1. Sr3Ag4Sn4 (Immm, orthorhombic): r²SCAN total DOS at the Fermi energy calculated with SOC 0.41 per eV per atom
2. Pd9GaSn2 (P4/mmm, tetragonal): r²SCAN total DOS at the Fermi energy calculated with SOC 0.62 per eV per atom